Simulation summary

* ScAlN2 (110) [wurtzite (10-10)] with an AlF3 (10-14) overlayer: r2SCAN+rVV10 with HSE06 band edges valence offset (film less substrate) -3.97 eV, conduction offset (film less substrate) 2.56 eV
* V2CTe2 [R-3m, no. 166]: r2SCAN+rVV10 reflectance (450 nm) 48 %, reflectance (550 nm) 39 %, reflectance (633 nm) 52 %, reflectance (650 nm) 52 %
* CaHfAs2O8 [C2/m, no. 12]: r2SCAN elastic constant (C46) 10.8 GPa
* Mg3Al2N4 [C2/c]: r2SCAN strongest infrared line 584 cm-1, strongest infrared line's intensity 1721 km/mol, total infrared intensity 8678 km/mol, highest polar longitudinal frequency 869 cm-1